Simulation summary

compound & symmetry & functional & remark & result \\
\hline
a-Si₀.₇₉Mg₀.₂₁OxNy (N/(N+O) = 0.58) & - & r²SCAN with HSE06's shift & a learned potential made the glass & computed Tauc gap 5.141 eV; refractive index at 633 nm 1.839 \\
C₁₁H₈N₂OPbS & P-1 & DFT-r2SCAN & - & r2SCAN gap without the coupling 2.43 eV \\
C₁₁H₈Br₂ & P2₁ & r²SCAN+rVV10 & - & mean Bader basin volume (C) 11.5 Å³; mean Bader basin volume (H) 6.1 Å³; mean Bader basin volume (Br) 36.2 Å³ \\
BaMgInSn2 & I-4m2 & DFT-r2SCAN & - & mean Bader charge (Ba) 1.26 e; mean Bader charge (Mg) 1.47 e; mean Bader charge (In) -0.25 e; mean Bader charge (Sn) -1.24 e \\